Computed values

Calculations on orthorhombic CaRhSb (space group No. 62) with r2SCAN yield a free-carrier plasma energy without interband screening of 3.65 eV, an unscreened plasma energy (minimum over polarisation directions) of 2.81 eV, an energy of the lowest plasmon mode of 15.29 eV, a solar absorptance α_s (opaque) of 47 %, a fraction of daylight transmitted by a 10-nm-thick film of 48 % and a hyperbolic bandwidth of 0.00 eV.
Calculations on orthorhombic Nb3Rh3Pt2 (space group No. 47) with r2SCAN yield a free-carrier plasma energy without interband screening of 4.62 eV, an unscreened plasma energy (minimum over polarisation directions) of 3.63 eV, an energy of the lowest plasmon mode of 12.49 eV, a plasmonic quality factor −ε_1/ε_2 at 633 nm of 0.10, a solar absorptance α_s (opaque) of 35 % and a fraction of daylight transmitted by a 10-nm-thick film of 11 %.
Calculations on tetragonal Nb5GaSi2 (space group No. 140) with r2SCAN yield a free-carrier plasma energy without interband screening of 2.69 eV, an unscreened plasma energy (minimum over polarisation directions) of 2.55 eV, an energy of the lowest plasmon mode of 20.08 eV, a solar absorptance α_s (opaque) of 42 %, a fraction of daylight transmitted by a 10-nm-thick film of 19 % and a hyperbolic bandwidth of 0.00 eV.
Calculations on rhombohedral Sc4Rh2ZnGa (space group No. 166) with r2SCAN yield a free-carrier plasma energy without interband screening of 4.51 eV, an energy of the lowest plasmon mode of 13.50 eV, a plasmonic quality factor −ε_1/ε_2 at 633 nm of 0.07, a solar absorptance α_s (opaque) of 43 %, a fraction of daylight transmitted by a 10-nm-thick film of 52 % and a hyperbolic bandwidth of 0.00 eV.
With r2SCAN, we obtain for orthorhombic Cu4Au3Zn4 (space group No. 71) a free-carrier plasma energy without interband screening of 7.22 eV, an unscreened plasma energy (minimum over polarisation directions) of 6.88 eV, an energy of the lowest plasmon mode of 12.53 eV, a plasmonic quality factor −ε_1/ε_2 at 633 nm of 0.86, a solar absorptance α_s (opaque) of 25 % and a fraction of daylight transmitted by a 10-nm-thick film of 32 %.
With r2SCAN, we obtain for tetragonal Mg4IrCu (space group No. 97) a free-carrier plasma energy without interband screening of 2.83 eV, an unscreened plasma energy (minimum over polarisation directions) of 2.65 eV, a plasmonic quality factor −ε_1/ε_2 at 633 nm of 0.42, a solar absorptance α_s (opaque) of 34 %, a fraction of daylight transmitted by a 10-nm-thick film of 29 % and a mean imaginary dielectric constant ε₂ due to interband transitions at wavelengths of 800 to 2500 nm of 55.
With r2SCAN, we obtain for orthorhombic Y2CoIrSi4 (space group No. 38) a free-carrier plasma energy without interband screening of 4.70 eV, an unscreened plasma energy (minimum over polarisation directions) of 2.55 eV, an energy of the lowest plasmon mode of 17.93 eV, a plasmonic quality factor −ε_1/ε_2 at 633 nm of 0.06, a solar absorptance α_s (opaque) of 43 % and a fraction of daylight transmitted by a 10-nm-thick film of 35 %.
Calculations on trigonal Co2RuIr2 (space group No. 164) with r2SCAN yield a free-carrier plasma energy without interband screening of 6.24 eV, an unscreened plasma energy (minimum over polarisation directions) of 3.25 eV, a plasmonic quality factor −ε_1/ε_2 at 633 nm of 0.53, a solar absorptance α_s (opaque) of 24 %, a fraction of daylight transmitted by a 10-nm-thick film of 9 % and a hyperbolic bandwidth of 0.00 eV.